{"formula": "strontium tin arsenide (Sr3Sn2As4)", "sg": "No. 14", "xc": "r²SCAN+rVV10", "mean Bader basin volume (Sr) [Å³]": 20.5, "mean Bader basin volume (Sn) [Å³]": 24.7, "mean Bader basin volume (As) [Å³]": 38.6}